Simulation summary

r2SCAN run on K2CaV2O7 (P-1) finished: electrons per atom (filled shells, K 3p) = 6.0, band centre from the valence band top (filled shells, K 3p) = -11.21 eV, electrons per atom (filled shells, V 3d) = 3.0, band centre from the valence band top (filled shells, V 3d) = -2.80 eV, electrons per atom (filled shells, O 2p) = 4.9, band centre from the valence band top (filled shells, O 2p) = -1.74 eV
r2SCAN run on ZnInGa₄ (C2/m) finished: electrons per atom (filled shells, Ga 4s) = 1.2, band centre from the Fermi level (filled shells, Ga 4s) = -5.85 eV, electrons per atom (filled shells, Ga 4p) = 2.1, band centre from the Fermi level (filled shells, Ga 4p) = -3.97 eV
r2SCAN run on La₂Pt₄B (P2₁/m) finished: electrons per atom (filled shells, B 2p) = 2.4, band centre from the Fermi level (filled shells, B 2p) = -4.52 eV
r2SCAN run on NbPtB (Cmcm) finished: electrons per atom (filled shells, Nb 4d) = 4.1, band centre from the Fermi level (filled shells, Nb 4d) = -3.48 eV, electrons per atom (filled shells, Pt 5d) = 8.9, band centre from the Fermi level (filled shells, Pt 5d) = -3.75 eV, electrons per atom (filled shells, B 2p) = 2.5, band centre from the Fermi level (filled shells, B 2p) = -4.93 eV
r2SCAN run on Sr₂InTaO₆ (Fm-3m) finished: electrons per atom (filled shells, In 5s) = 0.5, band centre from the valence band top (filled shells, In 5s) = -5.50 eV, electrons per atom (filled shells, In 5p) = 0.7, band centre from the valence band top (filled shells, In 5p) = -3.45 eV, electrons per atom (filled shells, Ta 5d) = 2.4, band centre from the valence band top (filled shells, Ta 5d) = -3.53 eV
r2SCAN+rVV10 run on LiPa₂Br₁₁ (Ibam) finished: electrons per atom (filled shells, Pa 6d) = 2.6, electrons per atom (filled shells, Pa 5f) = 1.6, band centre from the valence band top (filled shells, Pa 5f) = -1.16 eV, electrons per atom (filled shells, Br 4p) = 5.2, band centre from the valence band top (filled shells, Br 4p) = -1.50 eV
r2SCAN run on Sr2Pd4CuGa3 (P-4m2) finished: electrons per atom (filled shells, Pd 4d) = 9.4, band centre from the Fermi level (filled shells, Pd 4d) = -3.35 eV, electrons per atom (filled shells, Cu 3d) = 9.8, band centre from the Fermi level (filled shells, Cu 3d) = -2.46 eV, electrons per atom (filled shells, Ga 4s) = 1.4, band centre from the Fermi level (filled shells, Ga 4s) = -6.53 eV
r2SCAN run on MnRu3Al2 (Cmmm) finished: electrons per atom (filled shells, Mn 3d) = 5.5, band centre from the Fermi level (filled shells, Mn 3d) = -2.71 eV, electrons per atom (filled shells, Ru 4d) = 7.5, band centre from the Fermi level (filled shells, Ru 4d) = -2.30 eV, electrons per atom (filled shells, Al 3p) = 2.1, band centre from the Fermi level (filled shells, Al 3p) = -3.55 eV
r2SCAN run on Nb₅Al₃ (I4/mcm) finished: electrons per atom (filled shells, Nb 4d) = 4.3, band centre from the Fermi level (filled shells, Nb 4d) = -1.83 eV, electrons per atom (filled shells, Al 3p) = 2.2, band centre from the Fermi level (filled shells, Al 3p) = -2.47 eV
r2SCAN run on LaIn₄ (Imma) finished: electrons per atom (filled shells, In 5p) = 1.9, band centre from the Fermi level (filled shells, In 5p) = -2.99 eV
r2SCAN run on BaHI₃O₉ (P2₁/c) finished: electrons per atom (filled shells, Ba 5p) = 5.9, band centre from the valence band top (filled shells, Ba 5p) = -9.92 eV, electrons per atom (filled shells, H 1s) = 0.3, band centre from the valence band top (filled shells, H 1s) = -6.60 eV, electrons per atom (filled shells, I 5p) = 2.3, band centre from the valence band top (filled shells, I 5p) = -4.86 eV
r2SCAN run on VCo₅Pt₆ (Immm) finished: electrons per atom (filled shells, V 3d) = 3.8, band centre from the Fermi level (filled shells, V 3d) = -2.53 eV, electrons per atom (filled shells, Co 3d) = 7.6, band centre from the Fermi level (filled shells, Co 3d) = -2.71 eV, electrons per atom (filled shells, Pt 5d) = 9.0, band centre from the Fermi level (filled shells, Pt 5d) = -3.97 eV